{"compound": "Cu2MnGe", "space_group": "Cmcm", "method": "PBEsol", "cell volume (16 atoms) [Å³]": 198.2}
{"compound": "Au3Hf5", "space_group": "P4/mmm", "method": "PBEsol", "cell volume V [Å³]": 157.2, "number of atoms in the cell": 8}
{"compound": "FeCoHoCl7", "space_group": "P-1", "method": "r2SCAN+U+rVV10", "cell volume [Å³]": 518.2, "number of atoms in the cell": 20}
{"compound": "L12 PtFe3", "method": "PBE+D3", "conventional cell volume (Z = 1) [Å³]": 50.52, "volume per atom [Å³]": 12.63}
{"compound": "Pt2PdCo3", "space_group": "P3m1", "method": "PBE", "volume of the conventional unit cell [Å³]": 81.25, "number of atoms in the cell": 6}
{"compound": "Sn6Si3Ge", "space_group": "R3m", "method": "r2SCAN", "conventional cell volume (hexagonal axes) [Å³]": 871.2, "number of formula units Z": 3, "volume per atom [Å³]": 29.04}
{"compound": "AmCe4N5", "space_group": "I4/mmm", "method": "r2SCAN", "unit cell volume (Z = 2) [Å³]": 324.8, "volume per atom [Å³]": 16.24}
{"compound": "La2AsBi", "space_group": "R-3m", "method": "optB88-vdW", "cell volume (hexagonal axes, Z = 3) [Å³]": 396.2}
{"compound": "MgCu4P2", "space_group": "P42/mnm", "method": "SevenNet-0 (machine-learned potential)", "volume of the conventional unit cell (14 atoms) [Å³]": 189.3}
{"compound": "calcium metavanadate (CaV2O6)", "space_group": "Pbcn", "method": "r2SCAN", "unit cell volume [Å³]": 406.1, "number of atoms in the cell": 36}
{"compound": "ZnRhTi", "space_group": "C2/c", "method": "HSE06", "cell volume [Å³]": 173.6, "number of atoms in the cell": 12}
{"compound": "SnInNb6", "space_group": "Pm-3", "method": "r2SCAN", "unit cell volume [Å³]": 149.4, "number of formula units Z": 1, "volume per atom [Å³]": 18.68}
{"compound": "Sb4N6S", "space_group": "Pnnm", "method": "HSE06", "volume of the unit cell (Z = 2) [Å³]": 477.7}
{"compound": "gamma-MoC", "space_group": "P-6m2", "method": "MACE-MPA-0 (machine-learned potential)", "conventional cell volume (Z = 1) [Å³]": 20.56}
{"compound": "Mn3Mg2Si5N10", "space_group": "Cm", "method": "r2SCAN", "unit cell volume (Z = 2) [Å³]": 427.2}
{"compound": "Pt5TiP", "space_group": "P4/mmm", "method": "r2SCAN+rVV10", "unit cell volume (7 atoms) [Å³]": 105.3}
{"compound": "monoclinic double perovskite MnNiLu2O6", "method": "r2SCAN+U", "volume of the unit cell [Å³]": 210.6, "number of formula units Z": 2}
{"compound": "TiS2", "space_group": "P63/mmc", "method": "r2SCAN+D3(BJ)", "unit cell volume (Z = 2) [Å³]": 115.4, "volume per atom [Å³]": 19.24}
{"compound": "D022 Ni3Ta", "method": "r2SCAN-L", "conventional cell volume (8 atoms) [Å³]": 97.82, "volume per atom [Å³]": 12.23}
{"compound": "NbMo2Te4Se2", "space_group": "R3m", "method": "r2SCAN+rVV10", "volume of the unit cell (hexagonal axes) [Å³]": 660.7, "number of formula units Z": 3, "volume per atom [Å³]": 24.47}
{"compound": "ThRaF6", "space_group": "R-3c", "method": "r2SCAN+rVV10", "unit cell volume (hexagonal axes, 48 atoms) [Å³]": 776.6, "volume per atom [Å³]": 16.18}
{"compound": "VTiC2", "space_group": "P4/mmm", "method": "r2SCAN", "cell volume [Å³]": 38.05, "number of atoms in the cell": 4, "volume per atom [Å³]": 9.512}
{"compound": "theta-CuGa2", "space_group": "P4/mmm", "method": "LDA", "unit-cell volume [Å³]": 44.03, "number of formula units Z": 1, "volume per atom [Å³]": 14.68}
{"compound": "RhBa4AsBrCl", "space_group": "P2/m", "method": "PET-MAD-S 1.6 (machine-learned potential)", "unit cell volume (8 atoms) [Å³]": 285.4}